* Ni3CuAl3 (space group R3m): LDA calculated E_g 0.0 eV
* In3TiAl2Sb6 (space group Pmm2): HISS (remark: doubtful) calculated E_g 1.1 eV
* Cu2GaAlSeS3 (space group P1): GAM calculated E_g 1.3 eV
* AgHg2GaS4 (space group I-42m): DD-r²SCANH with spin-orbit coupling calculated E_g 1.3 eV